Simulation summary

When cubic NaBaSrO₆At [F4̄3m] is calculated with HSE06 hybrid DFT, the m_e* is 0.46 m_0.
We ran r2SCAN meta-GGA on trigonal CaAlIO₆ [P312] and found that its bulk modulus B is 116 GPa.
We ran r2SCAN meta-GGA on rhombohedral Ca₃Mg₂Cu₇ [R3̄m] and found that its bare Drude plasma energy is 5.08 eV, its smallest principal Drude plasma energy ħω_p is 4.56 eV, its position of the lowest plasmon resonance is 9.97 eV, its localized surface plasmon resonance quality factor −ε_1/ε_2 at 633 nm is 1.7, its solar absorptance α_s (opaque) is 22 % and its visible transmittance T_vis at a film thickness of 10 nm is 48 %.
We ran r²SCAN shifted to the HSE06 gap on monoclinic AgGeF₅ [C2/c] and found that its n(0) is 1.47, its high-frequency dielectric constant is 2.15, its real part of the complex refractive index at 589 nm is 1.48, its optical anisotropy Δn in the long-wavelength limit is 0.013, its Δn(589 nm) is 0.014 and its constringence is 70.
We ran r²SCANh on orthorhombic HfSn₂S₄ [Pnma] and found that its calculated energy band gap is 1.76 eV.
When rhombohedral Mn₄Co₃ [R3̄] is calculated with r2SCAN meta-GGA, the μ_0M_s is 1.83 T and the spin polarization ratio at the Fermi level is 85 %.
When CaMnSi2O6 [C2/c] is calculated with r²SCAN+U, the m_e* is 0.45 m_0.
We ran r2SCAN meta-GGA on the (100) surface of cubic EuHg [Pm3̄m] (top layer a half-occupied layer of Hg, then Eu) and found that its surface relaxation Δz of the outer Hg atoms (relative to the slab center, outward positive) is -0.11 Å.